[hybrid DFT (HSE06)] Fe3BO3F3 (P6_3/m, No. 176): calculated electronic band gap = 3.63 eV
[r2SCAN+rVV10 shifted to the HSE06 gap] SnKP (R3m, No. 160): calculated absorption edge offset above Eg = 0.39 eV, direct-transition absorption onset at α = 10 × 10⁴ cm⁻¹ = 2.35 eV, α at 589 nm (direct transitions only) = 1.6 per μm, ideal solar cell efficiency η (thickness L = 0.5 μm, direct absorption) = 21.3 %
[DFT (r2SCAN)] IrCaPN (P4/nmm, No. 129): formation energy per atom = -1.15 eV atom⁻¹
[DFT (r2SCAN)] Cs3NaMo2O8 (P-3m1): ΔE(VB1–VB2) = 0.00 eV
[hybrid DFT (HSE06)] Sc2BiTe (R-3m), (11-20) surface, 6.2 Å film: density of electronic states g(E) within roughly 0.2 eV on either side of the Fermi level = 0.277 states/eV per atom
[DFT (r2SCAN)] PrNi2Bi2 (P4/nmm): Im ε_inter at ħω = 0.5 eV = 77, Im ε_inter at ħω = 0.75 eV = 45, Im ε_inter at ħω = 1 eV = 32, Im ε_inter at ħω = 1.25 eV = 19, Im ε_inter at ħω = 1.5 eV = 20, Im ε_inter at ħω = 2 eV = 18
[DFT (r2SCAN)] CdCu4Zr(210) surface (F-43m, No. 216): surface energy per unit area = 1.91 J m-2
[r2SCAN+rVV10] I4/mcm Fe2B(001) on Pna21 ZnSiN2(010) (remark: this method failed a lab check: work of separation): work of separation (WoS) = 3.17 J m-2
[r2SCAN+rVV10] C6H16F6N2OTi (P-1, No. 2): mean atoms-in-molecules (AIM) charge on N = -1.08 e, mean atoms-in-molecules (AIM) charge on H = 0.23 e, mean atoms-in-molecules (AIM) charge on Ti = 2.53 e, mean atoms-in-molecules (AIM) charge on C = 0.26 e, mean atoms-in-molecules (AIM) charge on O = -1.24 e, mean atoms-in-molecules (AIM) charge on F = -0.72 e
[r2SCAN+rVV10 with HSE06 band edges] SbAsSe3 (Pnma, No. 62), point defect Sn_As, under the most favorable growth conditions for the defect (remark: further charges may be stable): E_f(q = +1, EF = E_VBM) = -0.35 eV, E_f(q = 0, EF = E_VBM) = 0.40 eV, E_f(q = -1, EF = E_VBM) = 1.09 eV
[DFT (r2SCAN)] Mo7Ti(321) surface (Im-3m, No. 229): surface energy per unit area = 3.18 J m-2
[optB88-vdW] C14 Cr2Ti (P6_3/mmc, No. 194): G_iso = 65.0 GPa, polycrystalline elastic modulus E = 176 GPa, isotropic Poisson's ratio = 0.354, stiffness matrix element C11 = 310 GPa, stiffness matrix element C12 = 147 GPa, stiffness matrix element C13 = 153 GPa
[DFT-PBEsol] GaAg3P2O8 (C2/m, No. 12): electron effective mass = 0.48 m_e
[r2SCAN+U] MoAlZnO4 (Cmcm, No. 63): b-axis hole mass mh,b = 2.7 m_e, hole mass along the a-axis = 4.4 m_e, c-axis hole effective mass = 10 m_e
[AM05] Hg3Cs2I8 (Cm, No. 8) (remark: it relaxed far from the starting structure): formation energy per atom = -0.72 eV atom⁻¹
[hybrid DFT (HSE06)] TlMnCl3 (Pnma), (010) surface, 7.5 Å film: surface electron affinity (EA) = 2.64 eV
[r2SCAN+U] Cu2NaO2 (Pnma, No. 62): n(Cu 3d) per atom summed over filled states = 9.5, DOS-weighted average of E − E_VBM over occupied Cu 3d states = -3.39 eV, n(O 2p) per atom summed over filled states = 5.2, DOS-weighted average of E − E_VBM over occupied O 2p states = -3.51 eV
[HSEsol] Y8Si5C (I-4), +2.4% biaxial strain in the (001) plane, other dimensions held: density of electronic states g(E) within roughly 0.4 eV on either side of the Fermi level = 0.273 states/eV per atom, ΔE vs. the undeformed cell = 15.70 meV per atom, mean in-plane stress σ∥ (positive = tensile) = 4.328 GPa
[DFT (r2SCAN)] Ti7Zr5O24 (P2, No. 3): wavenumber of the highest-lying longitudinal polar phonon = 829 1/cm
[r2SCAN+rVV10] Ni(ClO4)2 (R-3), at 300 K: isochoric heat capacity Cv = 2.16 MJ/(m³ K)
[DFT (r2SCAN)] Y2IrO6 (P21/c): distance between the nearest iridium and oxygen atoms = 1.91 Å, distance between the nearest yttrium and oxygen atoms = 2.24 Å
[DFT (r2SCAN)] Sc6AsS5(131) surface (C2/m, No. 12), top layer Sc6AsS5, then Sc6AsS5: surface energy per unit area = 0.65 J m-2
[r2SCAN with HSE06 band edges] titanite-type AlCaSiO4F, point defect Ti_Al: transition level ε(3−/2−) measured from the VBM = 7.19 eV, transition level ε(3−/2−) measured down from the CBM = 0.08 eV
[DFT (r2SCAN)] Ga12NbMg6 (R-3, No. 148): mean Bader atomic volume of magnesium = 6.7 Å^3, mean Bader atomic volume of niobium = 16.8 Å^3, mean Bader atomic volume of gallium = 23.4 Å^3
[r2SCAN+rVV10] CsRbBrCl (F-43m): energy above the convex hull = 24 meV per atom, cohesion energy = 3.25 eV atom⁻¹, calculated density = 4.04 g/cm³
[anisotropic Eliashberg theory in r2SCAN] Pt2CdZn (P4/mmm): r2SCAN superconducting critical temperature from the anisotropic Eliashberg equations = 0.0 K
[DFT (r2SCAN)] Ga3AuMg (P2_1/m, No. 11): reflectance at a wavelength of 450 nm = 76 %, reflectance at a wavelength of 550 nm = 75 %, reflectance at a wavelength of 633 nm = 75 %, reflectance at a wavelength of 650 nm = 75 %
[rMS-RPBEl] SrCaIrGaO6 (Cm): total magnetic moment per atom = 0.20 Bohr magnetons per atom
[DFT (r2SCAN)] LaCu3 (Pmmn): Im ε_inter at ħω = 3 eV = 12, Im ε_inter at ħω = 5 eV = 5.7
[hybrid DFT (HSE06)] CdZnTe2(112) [zincblende (110)] on CuAlTe2(110) (remark: not checked against measurements): valence band offset Ev(CdZnTe2) − Ev(CuAlTe2) = -0.21 eV, conduction band offset Ec(CdZnTe2) − Ec(CuAlTe2) = -0.79 eV
[r2SCAN and r2SCAN+rVV10] ZnBa2Sb2 (Ibam, No. 72): electronic dielectric constant = 10.2, ionic part of the relative permittivity = 8.46, n = 3.19, Δn = 0.359, optical reflectivity at photon energies below Eg = 0.273, electronic polarizability = 31.9 Å³ per formula unit
[DFT (r2SCAN)] Na2GeS3 (P2_1/c, No. 14), for T = 300 K: cutoff frequency for 50% of the phonon heat transport in 100 nm grains = 40 1/cm, cutoff frequency for 90% of the phonon heat transport in 100 nm grains = 193 1/cm